First-principles data

With r²SCAN, we obtain for ordered CaAg2In0.5Al1.5 in P-4m2 a field gradient Vzz (Ca) of 0.86 ×10²¹ V/m², a field gradient's asymmetry (Ca) of 0.16, a quadrupole coupling size (Ca) of 0.853 MHz, a highest NQR line (Ca) of 0.182 MHz, a field gradient Vzz (In) of -4.09 ×10²¹ V/m² and a field gradient's asymmetry (In) of 0.00.
Calculations on HfSn2 in P6/mmm with r²SCAN+rVV10 yield a spin polarisation of the current, negative for the minority spin of 0.00 %, a root-mean-square Fermi velocity of 8.35 10⁵ m/s, a lowest plasma frequency of any direction of 6.22 eV, a resistivity times mean free path of 10.3 10⁻¹⁶ Ω m², a resistivity times mean free path, along the best axis of 8.3 10⁻¹⁶ Ω m² and a resistivity times mean free path, along the worst axis of 11.7 10⁻¹⁶ Ω m².